Simulation summary

tetragonal GaIrNiV [I-4m2, no. 119]; r²SCAN; total spin moment: 0.99 μB/formula unit
rhombohedral B2CNp [R-3m, no. 166]; GGA-PBE; magnetic moment: 0.00 μB/formula unit
tetragonal HoTe6Tl9 [I4/m, no. 87]; r2SCAN+rVV10 (remark: 4f moments left out); magnetic moment: 0.00 μB per formula unit
monoclinic Br12OsTe2 [C2/m, no. 12]; optB88-vdW (remark: another spin order may be lower); net magnetic moment: 1.90 μB/formula unit